* AlPt12Si3 (No. 123): GGA-PBEsol unit-cell volume (16 atoms) 231.5 Å³, volume per atom 14.47 Å³
* Lu2ZrTiO7 (Imma): r²SCAN conventional cell volume (Z = 4) 534.2 Å³
* Fe5NiNa3F18 (No. 150): r²SCAN+U volume of the unit cell (27 atoms) 337.2 Å³, volume per atom 12.49 Å³
* ZnHgSeTe (No. 156): PET-MAD-S 1.6 (machine-learned potential) cell volume V 116.1 Å³, number of formula units Z 1
* Co4Mg3Si4 (No. 217): GGA-PBEsol cell volume V 319.2 Å³, number of atoms in the cell 22
* MnCaO2Cl (No. 12): r²SCAN+U conventional cell volume (20 atoms) 324.4 Å³, volume per atom 16.22 Å³
* ZnZr (No. 62): DFT-LDA volume of the unit cell (Z = 4) 140.6 Å³
* titanium dioxide (No. 137): PET-OMAD-S (machine-learned potential) volume of the conventional unit cell 57.82 Å³, number of atoms in the cell 6